Computed values

crystal; space group; method; unit cell volume (36 atoms) [Å³]
KTlBiF6; P31c; DFT (r2SCAN); 558.7